First-principles data

crystal  method  remark  result  lab value
CdTe(111)B [F-43m] deposited on MoTe2(0001) [P63/mmc]  r2SCAN+rVV10  -  work of separation (WoS) 0.348 J/m^2; minimum atom–atom distance between film and substrate 2.85 Å; interfacial dipole energy 0.464 eV  -
CrB4(101) [Pnnm] deposited on SrMnO3(100) [Pm-3m]  r2SCAN+rVV10  this method failed a lab check: work of separation  work of separation (WoS) 3.35 J/m^2  -
LaPb3(110) [Pm-3m] deposited on LaYO3(100) [Pnma]  r2SCAN+rVV10  this method failed a lab check: work of separation  work of separation (WoS) 1.09 J/m^2  -
Fm-3m Cu(100) on Fm-3m VN(100)  r2SCAN+rVV10  -  work of separation (WoS) 1.86 J/m^2; minimum atom–atom distance between film and substrate 2.07 Å; work function difference (Cu minus VN) 0.90 eV  -
Na(110)/MgB-terminated MgB2(10−14) (aluminium diboride type)  r2SCAN+rVV10  -  interfacial cleavage energy 1.14 J/m^2; work of adhesion (lesser of the work of separation and twice the metal surface energy) 0.53 J/m^2; angle of contact 0 deg; equilibrium interface separation deq 1.98 Å  -
Fm-3m NaCl(100) on Immm Rb2PtS2(011), fit 3  r2SCAN+rVV10  -  work of separation (WoS) 0.262 J/m^2; minimum atom–atom distance between film and substrate 3.04 Å; interfacial dipole energy 0.487 eV  -
P-3m1 Ge2Sb2Te5(0001) on C2/m Lu2Si2O7(010)  r2SCAN+rVV10  -  work of separation (WoS) 0.44 J/m^2; minimum atom–atom distance between film and substrate 3.03 Å; interfacial dipole energy 0.26 eV  -
P-3m1 CaMg2N2(0001) on I-42m Cu2HgSiTe4(001)  r2SCAN+rVV10  -  work of separation (WoS) 0.81 J/m^2; minimum atom–atom distance between film and substrate 1.94 Å; interfacial dipole energy -1.16 eV  -
TiSi2(010) [Cmcm] deposited on HfSi2(010) [Cmcm]  r2SCAN+rVV10  -  work of separation (WoS) 4.71 J/m^2; minimum atom–atom distance between film and substrate 2.63 Å; work function difference (TiSi2 minus HfSi2) -0.0690 eV  -
Ni(001)/Al2O3(100) (β-gallia structure)  r2SCAN+rVV10  this method failed a lab check: a work of adhesion's change between two substrates  interfacial cleavage energy 0.910 J/m^2; work of adhesion (lesser of the work of separation and twice the metal surface energy) 0.907 J/m^2; angle of contact 134 deg  Ni on Al2O3: work of adhesion 0.435 J/m² (polycrystal, solid metal, sintered at 1000 C in H2)
Ag(001)/Ta2C(01−11) (anti-CdI2 type)  r2SCAN+rVV10  -  interfacial cleavage energy 2.56 J/m^2; work of adhesion (lesser of the work of separation and twice the metal surface energy) 2.56 J/m^2; angle of contact 12 deg; equilibrium interface separation deq 2.16 Å  -
Pd3S(110) [Cmcm] deposited on NiSi(111) [Pnma]  r2SCAN+rVV10  -  work of separation (WoS) 3.56 J/m^2; minimum atom–atom distance between film and substrate 2.20 Å; work function difference (Pd3S minus NiSi) 0.456 eV  -